Simulation summary

TiRu₃B₂ [P3m1] / r2SCAN / atomic volume 11.2 Å3/atom
Ti2VSi2 [P4/mbm] / LDA / atomic volume 13.8 Å3/atom
Hf2TiAgN [P4/mmm] / r2SCAN / atomic volume 16.1 Å3/atom
CoWTe4 [Pmn21] / r2SCAN / atomic volume 25.9 Å3/atom